Calculated properties

SrAu4Al8Si in P4mm, tetragonal
functional: r2SCAN meta-GGA
Au 5d orbital occupancy per atom: 9.5
occupied Au 5d band center relative to the Fermi level: -6.16 eV
Al 3p orbital occupancy per atom: 2.2
occupied Al 3p band center relative to the Fermi level: -3.84 eV
Si 3p orbital occupancy per atom: 3.4
occupied Si 3p band center relative to the Fermi level: -3.23 eV

film of Na(110) on rhombohedral GeTe(11-20)
functional: r²SCAN+rVV10
shortest interatomic distance across the interface: 3.03 Å
interface dipole potential: -1.45 eV

Pb2SeS in R-3m, rhombohedral
functional: r²SCAN+rVV10 shifted to the HSE06 gap
calculated absorption threshold measured from the band-gap energy: 0.19 eV
direct optical absorption onset E_onset at 10 μm⁻¹: 1.88 eV
absorption coefficient at 589 nm from direct transitions: 17 per μm
limiting efficiency of a 0.5-micrometre-thick solar cell based on the direct absorption spectrum: 21.8 %

YMgAlSe4 in Imma, orthorhombic
functional: r²SCAN+rVV10
EFG tensor eigenvalue Vzz for Y: 3.20 ×10²¹ V/m²
(Vxx − Vyy)/Vzz at the Y site: 0.08
EFG tensor eigenvalue Vzz for Mg: 0.52 ×10²¹ V/m²
(Vxx − Vyy)/Vzz at the Mg site: 0.08
magnitude of the Mg quadrupole coupling constant: 2.48 MHz
highest-frequency Mg NQR line: 0.743 MHz

Pt2NiSi in Fmmm, orthorhombic
functional: r2SCAN meta-GGA
σ_abs/V for a small spherical nanoparticle in water at λ = 400–700 nm: 12 μm²/μm³
σ_abs/V for a small spherical nanoparticle in water at λ = 700–1350 nm: 3.6 μm²/μm³

Ni2Cu7 in P-62m, hexagonal, neutral vacancy on the copper sublattice (11-fold site), 27 atoms per supercell
functional: HISS
density of states within about 0.4 eV of the Fermi energy: 0.268 states/eV per atom

MnNb3O6 in C2/m, monoclinic
functional: r²SCAN+U
largest sphere-integrated spin magnetic moment: 4.32 Bohr magnetons

hexagonal close-packed xenon
functional: r²SCAN+rVV10 shifted to the HSE06 gap
long-wavelength limit of the optical refractive index n∞: 1.56
electronic dielectric constant: 2.42
RI at 589 nm: 1.57
optical birefringence (λ → ∞): 0.000
Δn(589 nm): 0.000
Abbe value: 50
measured: Xe (solid, Fm-3m): refractive index 1.49 (40 K), electronic permittivity 2

CaAgSeCl in R-3m
functional: DFT-LDA
remark: doubtful: it relaxed to a cell whose proportions differ from the given one's by over 8%
lowest zone-center optical phonon frequency (negative if imaginary): 57.75 cm^-1

LiRuO2 in Pnnm
functional: r2SCAN meta-GGA
average Bader volume per Li atom: 2.6 Å3
average Bader volume per Ru atom: 11.3 Å3
average Bader volume per O atom: 10.4 Å3

TlCa2AcTe4 in P2/m
functional: r²SCAN+rVV10 shifted to the HSE06 gap
calculated absorption threshold measured from the band-gap energy: 1.54 eV
direct optical absorption onset E_onset at 10 μm⁻¹: 3.01 eV
absorption coefficient at 589 nm from direct transitions: 0.42 per μm
limiting efficiency of a 0.5-micrometre-thick solar cell based on the direct absorption spectrum: 7.1 %

NaBO2 in R-3c
functional: r2SCAN meta-GGA
Froehlich coupling parameter of the electron polaron: 3.69
electron polaron binding energy: 191 meV
m*_pol (electron): 1.3 m0
Fröhlich α (holes): 7.03
effective longitudinal optical phonon frequency: 49 meV